Computed values

- YTa2N4 (Cmcm): r2SCAN reflectivity for light of wavelength 450 nm 27 %, reflectivity for light of wavelength 550 nm 29 %, reflectivity for light of wavelength 633 nm 27 %, reflectivity for light of wavelength 650 nm 27 %
- tetragonal barium copper gallium germanide Ba2CuGa4Ge3 (P-4m2): r2SCAN reflectivity for light of wavelength 450 nm 56 %, reflectivity for light of wavelength 550 nm 54 %, reflectivity for light of wavelength 633 nm 57 %, reflectivity for light of wavelength 650 nm 58 %
- Sr4Pt2Ag (R-3m): r2SCAN reflectivity for light of wavelength 450 nm 36 %, reflectivity for light of wavelength 550 nm 50 %, reflectivity for light of wavelength 633 nm 51 %, reflectivity for light of wavelength 650 nm 48 %
- tetragonal yttrium palladium platinum silicide Y2PdPt3Si4 (P-4m2): r2SCAN reflectivity for light of wavelength 450 nm 36 %, reflectivity for light of wavelength 550 nm 42 %, reflectivity for light of wavelength 633 nm 48 %, reflectivity for light of wavelength 650 nm 51 %
- CaLa2MgNi (P4/mmm): r2SCAN reflectivity for light of wavelength 450 nm 48 %, reflectivity for light of wavelength 550 nm 59 %, reflectivity for light of wavelength 633 nm 59 %, reflectivity for light of wavelength 650 nm 58 %
- monoclinic scandium ruthenium silicide Sc2RuSi2 (C2/m): r2SCAN reflectivity for light of wavelength 450 nm 46 %, reflectivity for light of wavelength 550 nm 45 %, reflectivity for light of wavelength 633 nm 48 %, reflectivity for light of wavelength 650 nm 48 %
- monoclinic Y5GeTe5 (C2/m): r²SCAN+rVV10 reflectivity for light of wavelength 450 nm 33 %, reflectivity for light of wavelength 550 nm 29 %, reflectivity for light of wavelength 633 nm 28 %, reflectivity for light of wavelength 650 nm 28 %
- hexagonal NbNiCu intermetallic (P6/mmm): r2SCAN reflectivity for light of wavelength 450 nm 66 %, reflectivity for light of wavelength 550 nm 61 %, reflectivity for light of wavelength 633 nm 57 %, reflectivity for light of wavelength 650 nm 57 %
- orthorhombic VRuIrPt intermetallic (Pmmm): r2SCAN reflectivity for light of wavelength 450 nm 71 %, reflectivity for light of wavelength 550 nm 70 %, reflectivity for light of wavelength 633 nm 68 %, reflectivity for light of wavelength 650 nm 68 %
- tetragonal Sc5PtIn4 intermetallic (P4/mmm): r2SCAN reflectivity for light of wavelength 450 nm 49 %, reflectivity for light of wavelength 550 nm 47 %, reflectivity for light of wavelength 633 nm 46 %, reflectivity for light of wavelength 650 nm 46 %
- HfTa5C4 (C2/m): r2SCAN reflectivity for light of wavelength 450 nm 46 %, reflectivity for light of wavelength 550 nm 49 %, reflectivity for light of wavelength 633 nm 50 %, reflectivity for light of wavelength 650 nm 51 %
- orthorhombic ZrCoCu intermetallic (Cmcm): r2SCAN reflectivity for light of wavelength 450 nm 61 %, reflectivity for light of wavelength 550 nm 61 %, reflectivity for light of wavelength 633 nm 60 %, reflectivity for light of wavelength 650 nm 60 %
- monoclinic Y6SiP2Te3 (C2/m): r²SCAN+rVV10 reflectivity for light of wavelength 450 nm 31 %, reflectivity for light of wavelength 550 nm 30 %, reflectivity for light of wavelength 633 nm 32 %, reflectivity for light of wavelength 650 nm 32 %
- tetragonal VFeRh4Zn2 intermetallic (P4/mmm): r2SCAN reflectivity for light of wavelength 450 nm 65 %, reflectivity for light of wavelength 550 nm 61 %, reflectivity for light of wavelength 633 nm 61 %, reflectivity for light of wavelength 650 nm 61 %
- Sc2CoZn (P4/mmm): r2SCAN reflectivity for light of wavelength 450 nm 42 %, reflectivity for light of wavelength 550 nm 45 %, reflectivity for light of wavelength 633 nm 43 %, reflectivity for light of wavelength 650 nm 43 %
- rhombohedral Sc4Ir3Zn intermetallic (R-3m): r2SCAN reflectivity for light of wavelength 450 nm 33 %, reflectivity for light of wavelength 550 nm 51 %, reflectivity for light of wavelength 633 nm 60 %, reflectivity for light of wavelength 650 nm 62 %
- monoclinic Ni2Te3Se (C2/m): r²SCAN+rVV10 reflectivity for light of wavelength 450 nm 57 %, reflectivity for light of wavelength 550 nm 69 %, reflectivity for light of wavelength 633 nm 67 %, reflectivity for light of wavelength 650 nm 67 %
- Mg4AgAl (I422): r2SCAN reflectivity for light of wavelength 450 nm 80 %, reflectivity for light of wavelength 550 nm 81 %, reflectivity for light of wavelength 633 nm 82 %, reflectivity for light of wavelength 650 nm 82 %
- tetragonal HfZr2Pd intermetallic (P4/mmm): r2SCAN reflectivity for light of wavelength 450 nm 52 %, reflectivity for light of wavelength 550 nm 64 %, reflectivity for light of wavelength 633 nm 66 %, reflectivity for light of wavelength 650 nm 66 %
- tetragonal UOS (P4/nmm): r2SCAN reflectivity for light of wavelength 450 nm 29 %, reflectivity for light of wavelength 550 nm 28 %, reflectivity for light of wavelength 633 nm 27 %, reflectivity for light of wavelength 650 nm 27 %
- tetragonal ScPd5Zn4 intermetallic (P4/mmm): r2SCAN reflectivity for light of wavelength 450 nm 45 %, reflectivity for light of wavelength 550 nm 51 %, reflectivity for light of wavelength 633 nm 62 %, reflectivity for light of wavelength 650 nm 64 %
- monoclinic calcium zirconium tantalum nitride Ca2ZrTaN4 (P2/m): r2SCAN reflectivity for light of wavelength 450 nm 27 %, reflectivity for light of wavelength 550 nm 16 %, reflectivity for light of wavelength 633 nm 10 %, reflectivity for light of wavelength 650 nm 8 %
- tetragonal Hf2Zn2In intermetallic (P4/mbm): r2SCAN reflectivity for light of wavelength 450 nm 48 %, reflectivity for light of wavelength 550 nm 50 %, reflectivity for light of wavelength 633 nm 55 %, reflectivity for light of wavelength 650 nm 55 %
- cubic CaAgAuSn intermetallic (F-43m): r2SCAN reflectivity for light of wavelength 450 nm 57 %, reflectivity for light of wavelength 550 nm 77 %, reflectivity for light of wavelength 633 nm 80 %, reflectivity for light of wavelength 650 nm 80 %